Calculated properties

[r2SCAN] SrTaN2 (R-3m): weight gain in the first step of magnesium uptake = 1.6 %